First-principles data

Ti2MoWGe4Si4 (C222)
functional: BLYP+SOC
remark: doubtful: it includes the strain energy of another functional's geometry
energy of formation: 0.1 eV/atom

BaRhSn (C2/m)
functional: r²SCAN
colour CIELAB (L*): 75
colour CIELAB (a*): 1
colour CIELAB (b*): 7
colour CIELAB (C*): 7

MnPt₃O₆ (Cmmm)
functional: r²SCAN+U
largest spin moment within a sphere: 4.29 μB

Ca₂FeSbO₆ (P2₁/c)
functional: r²SCAN+U
rms displacement at 298 K (Ca, a): 0.079 Å
rms displacement at 298 K (Ca, b): 0.078 Å
rms displacement at 298 K (Ca, c): 0.082 Å
rms displacement at 298 K (Fe, a): 0.063 Å
rms displacement at 298 K (Fe, b): 0.063 Å
rms displacement at 298 K (Fe, c): 0.062 Å

ZrSe₂ (P6₃mc)
functional: r²SCAN+rVV10 and r²SCAN
largest longitudinal e: 0.06 C/m²
largest longitudinal d: 3.5 pC/N
largest shear d: 10.1 pC/N
size of hydrostatic d: 2.2 pC/N
largest longitudinal g: 29.8 mV m/N
largest thickness coupling k2: 0.2 %

Cd₂(SO₄)(OH)₂ (C2/c), interstitial oxygen
functional: r²SCAN with HSE06 band edges
zero phonon line (hole capture at charge -2): 2.67 eV
relaxation energy (hole capture at charge -2): 1.02 eV
mean phonon energy (hole capture at charge -2): 49 meV
lower bound on the Huang Rhys factor (hole capture at charge -2): 20.8
classical barrier to nonradiative capture (hole capture at charge -2): 0.68 eV
emission peak if radiative (hole capture at charge -2): 1.66 eV

MgGa2SnO6 (R3), holes
functional: r²SCAN + SOC
highest power factor over relaxation time (300 K): 25 ×10¹⁰ W/(m K² s)
highest power factor over relaxation time (600 K): 40 ×10¹⁰ W/(m K² s)
highest power factor over relaxation time (900 K): 42 ×10¹⁰ W/(m K² s)

Sr₂FeO₃Br (P4/nmm), 300 K
functional: r²SCAN+U+rVV10
lattice thermal conductivity (a): 5.4 W/(m K)
lattice thermal conductivity (b): 5.4 W/(m K)